Formula, System, Theory, Reduction limit V_red (vs. Li) [V], Li capacity of the first reduction step [mAh/g]
orthorhombic dimolybdenum carbide, metal: Li, r²SCAN, 0.00, 0